Crystal & Space group & Theory & Formation energy [eV/atom] \\
\hline
monoclinic Ti$_{4}$Si & C2/m & r2SCAN & -0.40 \\